First-principles data

monoclinic S4 Si1 Sn2 in P2_1/c, p-type carriers; HSE06 + spin-orbit coupling; thermoelectric power at 900 K and a carrier density of 1e+18 cm⁻³: 733 μV K⁻¹; thermoelectric power at 900 K and a carrier density of 1e+19 cm⁻³: 534 μV K⁻¹; thermoelectric power at 900 K and a carrier density of 1e+20 cm⁻³: 337 μV K⁻¹; thermoelectric power at 900 K and a carrier density of 1e+21 cm⁻³: 142 μV K⁻¹
cubic terbium mononitride (TbN) in Fm-3m, p-type carriers; r2SCAN + spin-orbit coupling (remark: The undoped crystal's own electrons and holes change the coefficient by 10 μV/K or more up to 10¹⁹ per cm³ at 600 K and up to 10²⁰ at 900 K, and the second set's often at heavier doping and lower temperature too. Those values, of which some even have their sign reversed, hang on the gap, and on giving electrons and holes the same relaxation time. r2SCAN usually makes a gap too narrow. In the DFT code and without spin-orbit coupling, HSE06 gives these bands a gap of 0.79 eV); thermoelectric power at 900 K and a carrier density of 1e+18 cm⁻³: -108 μV K⁻¹; thermoelectric power at 900 K and a carrier density of 1e+19 cm⁻³: -1 μV K⁻¹; thermoelectric power at 900 K and a carrier density of 1e+20 cm⁻³: 282 μV K⁻¹; thermoelectric power at 900 K and a carrier density of 1e+21 cm⁻³: 167 μV K⁻¹
orthorhombic O1 Si1 Sr3 in Imma, electrons as charge carriers; r2SCAN + spin-orbit coupling (remark: The undoped crystal's own electrons and holes change the coefficient by 10 μV/K or more up to 10¹⁸ per cm³ at 600 K and up to 10¹⁹ at 900 K, and the second set's often at heavier doping and lower temperature too. Those values hang on the gap, and on giving electrons and holes the same relaxation time. r2SCAN usually makes a gap too narrow. HSE06 gives these bands a gap of 0.58 eV); thermoelectric power at 900 K and a carrier density of 1e+18 cm⁻³: -28 μV K⁻¹; thermoelectric power at 900 K and a carrier density of 1e+19 cm⁻³: -241 μV K⁻¹; thermoelectric power at 900 K and a carrier density of 1e+20 cm⁻³: -166 μV K⁻¹; thermoelectric power at 900 K and a carrier density of 1e+21 cm⁻³: -66 μV K⁻¹
rhombohedral Cd1 Hg1 Se1 Te1 in R3m, p-type carriers; HSE06 + spin-orbit coupling; thermoelectric power at 900 K and a carrier density of 1e+18 cm⁻³: -53 μV K⁻¹; thermoelectric power at 900 K and a carrier density of 1e+19 cm⁻³: 132 μV K⁻¹; thermoelectric power at 900 K and a carrier density of 1e+20 cm⁻³: 164 μV K⁻¹; thermoelectric power at 900 K and a carrier density of 1e+21 cm⁻³: 63 μV K⁻¹
trigonal praseodymium oxysulfide (Pr2O2S) in P-3m1, electrons as charge carriers; DFT-HSE06; thermoelectric power at 900 K and a carrier density of 1e+18 cm⁻³: -645 μV K⁻¹; thermoelectric power at 900 K and a carrier density of 1e+19 cm⁻³: -447 μV K⁻¹; thermoelectric power at 900 K and a carrier density of 1e+20 cm⁻³: -255 μV K⁻¹; thermoelectric power at 900 K and a carrier density of 1e+21 cm⁻³: -104 μV K⁻¹
orthorhombic Ca1 O4 Zn3 in Amm2, p-type carriers; HSE06 + spin-orbit coupling; thermoelectric power at 900 K and a carrier density of 1e+18 cm⁻³: 830 μV K⁻¹; thermoelectric power at 900 K and a carrier density of 1e+19 cm⁻³: 632 μV K⁻¹; thermoelectric power at 900 K and a carrier density of 1e+20 cm⁻³: 435 μV K⁻¹; thermoelectric power at 900 K and a carrier density of 1e+21 cm⁻³: 243 μV K⁻¹
trigonal Bi2 Li3 Tb1 in P-3m1, electrons as charge carriers; DFT-HSE06; thermoelectric power at 900 K and a carrier density of 1e+18 cm⁻³: -4 μV K⁻¹; thermoelectric power at 900 K and a carrier density of 1e+19 cm⁻³: -21 μV K⁻¹; thermoelectric power at 900 K and a carrier density of 1e+20 cm⁻³: -144 μV K⁻¹; thermoelectric power at 900 K and a carrier density of 1e+21 cm⁻³: -119 μV K⁻¹
orthorhombic Ba1 Mg2 Se3 in Immm, p-type carriers; HSE06 + spin-orbit coupling; thermoelectric power at 900 K and a carrier density of 1e+18 cm⁻³: 610 μV K⁻¹; thermoelectric power at 900 K and a carrier density of 1e+19 cm⁻³: 414 μV K⁻¹; thermoelectric power at 900 K and a carrier density of 1e+20 cm⁻³: 243 μV K⁻¹; thermoelectric power at 900 K and a carrier density of 1e+21 cm⁻³: 159 μV K⁻¹
rhombohedral B2 O6 Sr1 Zr1 in R-3, p-type carriers; r2SCAN + spin-orbit coupling; thermoelectric power at 900 K and a carrier density of 1e+18 cm⁻³: 830 μV K⁻¹; thermoelectric power at 900 K and a carrier density of 1e+19 cm⁻³: 632 μV K⁻¹; thermoelectric power at 900 K and a carrier density of 1e+20 cm⁻³: 433 μV K⁻¹; thermoelectric power at 900 K and a carrier density of 1e+21 cm⁻³: 236 μV K⁻¹
tetragonal Nb1 O10 V3 in P-4m2, electrons as charge carriers; r2SCAN + spin-orbit coupling; thermoelectric power at 900 K and a carrier density of 1e+18 cm⁻³: -745 μV K⁻¹; thermoelectric power at 900 K and a carrier density of 1e+19 cm⁻³: -548 μV K⁻¹; thermoelectric power at 900 K and a carrier density of 1e+20 cm⁻³: -350 μV K⁻¹; thermoelectric power at 900 K and a carrier density of 1e+21 cm⁻³: -154 μV K⁻¹
orthorhombic Ge2 Li7 in Cmmm, electrons as charge carriers; HSE06 + spin-orbit coupling; thermoelectric power at 900 K and a carrier density of 1e+18 cm⁻³: -8 μV K⁻¹; thermoelectric power at 900 K and a carrier density of 1e+19 cm⁻³: -8 μV K⁻¹; thermoelectric power at 900 K and a carrier density of 1e+20 cm⁻³: -7 μV K⁻¹; thermoelectric power at 900 K and a carrier density of 1e+21 cm⁻³: -1 μV K⁻¹
ZnInPS in R3m, electrons; r2SCAN + spin-orbit coupling; thermoelectric power at 900 K and a carrier density of 1e+18 cm⁻³: -407 μV K⁻¹; thermoelectric power at 900 K and a carrier density of 1e+19 cm⁻³: -218 μV K⁻¹; thermoelectric power at 900 K and a carrier density of 1e+20 cm⁻³: -83 μV K⁻¹
monoclinic Cu1 La1 S1 Te1 in P2_1/c, electrons as charge carriers; r2SCAN + spin-orbit coupling (remark: The undoped crystal's own electrons and holes change the coefficient by 10 μV/K or more up to 10¹⁸ per cm³ at 600 K and up to 10¹⁹ at 900 K, and the second set's often at heavier doping and lower temperature too. Those values hang on the gap, and on giving electrons and holes the same relaxation time. r2SCAN usually makes a gap too narrow. HSE06 gives these bands a gap of 0.87 eV); thermoelectric power at 900 K and a carrier density of 1e+18 cm⁻³: -138 μV K⁻¹; thermoelectric power at 900 K and a carrier density of 1e+19 cm⁻³: -346 μV K⁻¹; thermoelectric power at 900 K and a carrier density of 1e+20 cm⁻³: -201 μV K⁻¹; thermoelectric power at 900 K and a carrier density of 1e+21 cm⁻³: -62 μV K⁻¹
InAsS in P21/m, holes; HSE06 + spin-orbit coupling; thermoelectric power at 900 K and a carrier density of 1e+20 cm⁻³: 36 μV K⁻¹
orthorhombic Ca2 Sn1 Te3 in Immm, p-type carriers; HSE06 + spin-orbit coupling; thermoelectric power at 900 K and a carrier density of 1e+18 cm⁻³: 694 μV K⁻¹; thermoelectric power at 900 K and a carrier density of 1e+19 cm⁻³: 497 μV K⁻¹; thermoelectric power at 900 K and a carrier density of 1e+20 cm⁻³: 298 μV K⁻¹; thermoelectric power at 900 K and a carrier density of 1e+21 cm⁻³: 92 μV K⁻¹
cubic Cd3 Te4 Zn1 in P-43m, p-type carriers; r2SCAN + spin-orbit coupling; thermoelectric power at 900 K and a carrier density of 1e+18 cm⁻³: 623 μV K⁻¹; thermoelectric power at 900 K and a carrier density of 1e+19 cm⁻³: 430 μV K⁻¹; thermoelectric power at 900 K and a carrier density of 1e+20 cm⁻³: 239 μV K⁻¹; thermoelectric power at 900 K and a carrier density of 1e+21 cm⁻³: 95 μV K⁻¹